crystal & space group & case & functional & remark & result \\
\hline
AgBiOSe & P4/nmm & - & DFT (r2SCAN) & without LO-TO splitting & top optical phonon 411 cm-1 \\
barium samarium sulfide (BaSm$_2$S$_4$) & Pnma & - & r²SCAN+rVV10 & - & bulk modulus 55 GPa \\
titanium vanadium oxide (TiV$_2$O$_4$) & Fd$\bar{3}$m & (310) face & r²SCAN+rVV10 & - & surface semilocal ionisation energy 3.65 eV; surface semilocal electron affinity 2.83 eV \\
Cs$_5$AuO$_2$Te & P4/mmm & +1.5% uniaxial strain along [001] & revTPSS & - & median energy of the optical transitions 5.708 eV \\